Calculated properties

Within MACE-MPA-0 (machine-learned potential), rhombohedral HfTa (R-3m) is found to have a conventional cell volume (hexagonal axes, 24 atoms) of 482.3 Å³ and a volume per atom of 20.09 Å³.
cubic TlBa2RuO6 (Fm-3m) was studied in r2SCAN, where its conventional cell volume equals 580.4 Å³, its number of formula units Z equals 4 and its volume per atom equals 14.51 Å³.
cubic CaSiO3 perovskite (Pm-3m) was studied in r2SCAN, where its conventional cell volume (5 atoms) equals 45.55 Å³.
Within PBE+D3(BJ), trigonal SnReSSe3 (P3m1) is found to have a conventional cell volume (Z = 1) of 129.4 Å³.
orthorhombic Au5Ag (Cmmm) was studied in PET-MAD-S 1.6 (machine-learned potential), where its conventional cell volume (12 atoms) equals 212.9 Å³ and its volume per atom equals 17.74 Å³.
Within PBEsol, triclinic LuAgSb4O12 (P-1) is found to have a conventional cell volume (Z = 1) of 247.1 Å³.
hexagonal Sr2Hg2I (P6_3/mmc) was studied in PBEsol, where its conventional cell volume (10 atoms) equals 346.6 Å³.
rhombohedral MgMnRu2 (R-3m) was studied in HSE12s (remark: doubtful), where its conventional cell volume (hexagonal axes, Z = 3) equals 184.4 Å³.
Within PBEsol, cubic HfZrCuAl (F-43m) is found to have a conventional cell volume (Z = 4) of 283.1 Å³ and a volume per atom of 17.70 Å³.
Within PBEsol, CuAl2-type Zr2Ni is found to have a conventional cell volume (12 atoms) of 211.8 Å³ and a volume per atom of 17.65 Å³.
rhombohedral Sc2AsPO6 (R3m) was studied in r²SCAN+D3(BJ)-ATM, where its conventional cell volume (hexagonal axes, Z = 3) equals 426.9 Å³.
orthorhombic Nd2TiO2Se3 (C222_1) was studied in r2SCAN, where its conventional cell volume equals 681.0 Å³ and its number of formula units Z equals 4.
Within BEEF-vdW, orthorhombic La3Ag2NiGaSn2 (Amm2) is found to have a conventional cell volume of 447.2 Å³, a number of formula units Z of 2 and a volume per atom of 24.84 Å³.
Within revPBE, hexagonal Ni2In (P6_3/mmc) is found to have a conventional cell volume (6 atoms) of 88.56 Å³.
Within r2SCAN, rhombohedral Th5InAs4 (R-3m) is found to have a conventional cell volume (hexagonal axes) of 849.3 Å³ and a number of formula units Z of 3.
monoclinic TlSnF3 (Cc) was studied in r²SCAN+rVV10, where its conventional cell volume equals 380.6 Å³ and its number of atoms in the cell equals 20.
Within PET-OMAD-S (machine-learned potential), tetragonal Sr2STe (P4/nmm) is found to have a conventional cell volume of 282.6 Å³ and a number of formula units Z of 2.
tetragonal PbSiGe6 (I-4) was studied in HSE06, where its conventional cell volume (Z = 2) equals 389.9 Å³.
SrLaZnTaO6 (F-43m) was studied in PBEsol+U, where its conventional cell volume equals 506.2 Å³ and its number of formula units Z equals 4.
orthorhombic GaAl2As3 (Imm2) was studied in GFN1-xTB (tight binding), where its conventional cell volume equals 269.2 Å³ and its number of atoms in the cell equals 12.
Within PBEsol, monoclinic Pt6Mn5Ru (C2/m) (remark: not the ground state) is found to have a conventional cell volume of 338.8 Å³, a number of formula units Z of 2 and a volume per atom of 14.11 Å³.
Ti4CoPd (P4/mmm) was studied in MACE-MPA-0 (machine-learned potential), where its conventional cell volume equals 91.47 Å³, its number of atoms in the cell equals 6 and its volume per atom equals 15.25 Å³.
monoclinic CuGeP2 (Cm) was studied in SevenNet-0 (machine-learned potential), where its conventional cell volume equals 155.0 Å³, its number of atoms in the cell equals 8 and its volume per atom equals 19.37 Å³.
CaZnBiSb (I4/mmm) was studied in PET-MAD-S 1.6 (machine-learned potential), where its conventional cell volume equals 432.3 Å³ and its number of atoms in the cell equals 16.